compound  space group  system  theory  remark  result
actinium manganese rhenium nitride (Ac₃MnRe₂N₈)  P3̄m1  -  r2SCAN meta-GGA  -  modulus of the Mn atomic spin moment with SO coupling 3.84 Bohr magnetons; net spin magnetisation including spin-orbit coupling 4.01 μB per formula unit
amorphous O₀.₆₆₆₇Te₀.₃₃₃₃  -  S-on-O substitution (SO), average over sites  HSE06 hybrid DFT  this method missed its lab check; a learned potential made the glass  vertical defect level above Ev, charge state +1 to 0 2.06 eV; Ec − E_vert(+1→0) 1.87 eV; vertical defect level above Ev, charge state -1 to 0 1.48 eV; Ec − E_vert(-1→0) 2.45 eV